DFT results

At the r²SCAN level, the Ti(Al)-Mg(Al) associate in alpha-aluminum oxide shows a relative energy of the most stable configuration found at 3.85 Å separation (q = 0, closest pair set to zero) of 0.19 eV.
At the r²SCAN level, the V(Zn)-Cl(Se) associate in sphalerite zinc(II) selenide shows a relative energy of the most stable configuration found at 4.7 Å separation (q = -1, closest pair set to zero) of 0.57 eV.
At the r²SCAN level, the Si(Sc)-Si(Sc) associate in C-type scandia shows a relative energy of the most stable configuration found at 4.92 Å separation (q = +2, closest pair set to zero) of 0.72 eV and a relative energy of the most stable configuration found at 4.97 Å separation (q = +2, closest pair set to zero) of 0.55 eV.
At the r²SCAN level, the Sn(Ge)-Al(Ge) associate in alpha-germanium shows a relative energy of the most stable configuration found at 4.01 Å separation (q = -1, closest pair set to zero) of -0.16 eV, a relative energy of the most stable configuration found at 4.71 Å separation (q = -1, closest pair set to zero) of -0.17 eV and a relative energy of the most stable configuration found at 5.68 Å separation (q = -1, closest pair set to zero) of -0.16 eV.
At the r²SCAN level, As on N's site next to In on Ga's site in wurtzite GaN (P63mc) shows a relative energy of the most stable configuration found at 3.23 Å separation (q = 0, closest pair set to zero) of -0.61 eV, a relative energy of the most stable configuration found at 3.73 Å separation (q = 0, closest pair set to zero) of -0.39 eV, a relative energy of the most stable configuration found at 3.74 Å separation (q = 0, closest pair set to zero) of -0.34 eV and a relative energy of the most stable configuration found at 4.54 Å separation (q = 0, closest pair set to zero) of -0.19 eV.
At the r²SCAN level, the F(O)-F(O) associate in monoclinic gallium(III) oxide shows a relative energy of the most stable configuration found at 3.92 Å separation (q = +2, closest pair set to zero) of 0.03 eV.
According to r²SCAN, the Zn(Si)-Te(Si) associate in silicon-I has a relative energy of the most stable configuration found at 3.85 Å separation (q = 0, closest pair set to zero) of 1.00 eV, a relative energy of the most stable configuration found at 4.52 Å separation (q = 0, closest pair set to zero) of 1.19 eV and a relative energy of the most stable configuration found at 5.45 Å separation (q = 0, closest pair set to zero) of 1.36 eV.
At the r²SCAN level, a pair made of a vanadium atom occupying a Si lattice site and a Si-on-C antisite in 4H-silicon carbide shows a relative energy of the most stable configuration found at 3.15 Å separation (q = +1, closest pair set to zero) of 0.72 eV, a relative energy of the most stable configuration found at 3.61 Å separation (q = +1, closest pair set to zero) of 0.99 eV and a relative energy of the most stable configuration found at 4.4 Å separation (q = +1, closest pair set to zero) of 0.95 eV.
According to r²SCAN, Ge on In's site next to Mo on In's site in bixbyite In2O3 (Ia-3) has a relative energy of the most stable configuration found at 5.08 Å separation (q = +4, closest pair set to zero) of 0.28 eV and a relative energy of the most stable configuration found at 5.13 Å separation (q = +4, closest pair set to zero) of 0.29 eV.